Computed values

When PbSn2Ca3S6 (C2/m, monoclinic) is calculated with SevenNet-0 (machine-learned potential), the conventional cell volume is 595.8 Å³ and the number of atoms in the cell is 24. We ran DFT (r2SCAN) on TlBa2O3Br (P63/mmc) and found that its conventional cell volume is 333.3 Å³, its number of atoms in the cell is 14 and its volume per atom is 23.81 Å³. When Li2ClBr (R-3m, rhombohedral) is calculated with PBEsol+D3(BJ), the conventional cell volume (hexagonal axes) is 206.3 Å³, the number of formula units Z is 3 and the volume per atom is 17.19 Å³. When SbN2F5 (Immm, orthorhombic) is calculated with HSE06+D3 (remark: doubtful: two programs disagree under rev-vdW-DF2), the conventional cell volume (16 atoms) is 280.4 Å³. We ran LAK on HfAl2CaO6 (P4/mmm, tetragonal) and found that its conventional cell volume (Z = 1) is 97.73 Å³. When wurtzite indium antimonide is calculated with PET-MAD-S 1.6 (machine-learned potential), the conventional cell volume is 139.9 Å³, the number of formula units Z is 2 and the volume per atom is 34.98 Å³. When SrBaSi (F-43m, cubic) is calculated with PET-OMAD-S (machine-learned potential), the conventional cell volume (12 atoms) is 458.9 Å³. When Nb4B2SnO (P-6m2, hexagonal) is calculated with DFT (LDA), the conventional cell volume (8 atoms) is 108.9 Å³ and the volume per atom is 13.61 Å³. We ran DFT (PBEsol) on AlRh2Ta (P4/mmm, tetragonal) and found that its conventional cell volume (Z = 1) is 56.97 Å³ and its volume per atom is 14.24 Å³. When CsAlF4 (cesium tetrafluoroaluminate) (P4/mmm, tetragonal) is calculated with BEEF-vdW, the conventional cell volume is 96.97 Å³ and the number of formula units Z is 1. We ran DFT (r2SCAN) on Ta3Cd (P4/nmm) and found that its conventional cell volume is 150.2 Å³ and its number of atoms in the cell is 8. We ran DFT (r2SCAN) on ZrHf2MgN4 (Imma, orthorhombic) and found that its conventional cell volume (Z = 4) is 367.0 Å³. When Cu3Si (tricopper silicide) (Pmmm, orthorhombic) is calculated with DFT (PBEsol), the conventional cell volume (4 atoms) is 46.70 Å³. When TaPBr (P-3m1) is calculated with PBE+D3(BJ), the conventional cell volume (12 atoms) is 227.5 Å³ and the volume per atom is 18.96 Å³. We ran DFT (r2SCAN) on ScZrCN (R3m) and found that its conventional cell volume (hexagonal axes) is 148.3 Å³ and its number of atoms in the cell is 12. We ran DFT (r2SCAN) on Ti3MoAl8 (Imm2) and found that its conventional cell volume is 371.1 Å³ and its number of formula units Z is 2. We ran DFT (PBEsol) on ZnHgBeTe3 (P3m1, trigonal) and found that its conventional cell volume is 168.3 Å³ and its number of atoms in the cell is 6. When Ge3N2 (R-3m, rhombohedral) is calculated with PET-OMat-S (machine-learned potential), the conventional cell volume (hexagonal axes) is 198.0 Å³, the number of atoms in the cell is 15 and the volume per atom is 13.20 Å³. When Ga2PAs (P3m1, trigonal) is calculated with PBE+D3(BJ), the conventional cell volume is 87.46 Å³ and the number of formula units Z is 1. We ran r2SCAN+D3(BJ) on ZrVS2Se2 (C2/m, monoclinic) and found that its conventional cell volume (Z = 2) is 262.3 Å³. When YHfAl (P4/nmm) is calculated with DFT (r2SCAN), the conventional cell volume is 147.6 Å³ and the number of atoms in the cell is 6. We ran DFT (r2SCAN) on Ir2Sc5 (C2/c, monoclinic) and found that its conventional cell volume is 593.0 Å³ and its number of atoms in the cell is 28. When MgZrF6 (magnesium hexafluorozirconate) (P4/mmm, tetragonal) is calculated with DFT (r2SCAN), the conventional cell volume is 133.5 Å³, the number of atoms in the cell is 8 and the volume per atom is 16.68 Å³. When Al5NP4 (Imm2) is calculated with PET-MAD-S 1.6 (machine-learned potential), the conventional cell volume (Z = 2) is 361.8 Å³.